Calculations on SrTe (space group P6<sub>3</sub>/mmc) with PET-OMAD-S+D3(BJ) (machine-learned potential) yield a volume of the conventional unit cell of 139.4 Å³ and a number of atoms in the cell of 4.
With DFT-HSE06, we obtain for NaLi3(SO4)2 (space group R-3m) a volume of the conventional unit cell (hexagonal axes) of 402.4 Å³, a number of atoms in the cell of 42 and a volume per atom of 9.580 Å³.
With DFT-r2SCAN, we obtain for KPdH<sub>4</sub> (space group P4/mmm) a volume of the conventional unit cell of 65.76 Å³ and a number of atoms in the cell of 6.
Calculations on MgZn2O3 (space group P-4m2) with DFT-PBEsol yield a volume of the conventional unit cell of 141.8 Å³, a number of atoms in the cell of 12 and a volume per atom of 11.82 Å³.